Computed values

Compound & Symmetry & Method & Remark & Result \\
\hline
Mg4MnN4 & P-43m & r²SCAN & doubtful; another spin order may be lower & magnetic moment 3.00 μB/formula unit \\
Li4GeV2SiO10 & P-4m2 & r2SCAN+U & - & total spin moment 0.00 μB per formula unit \\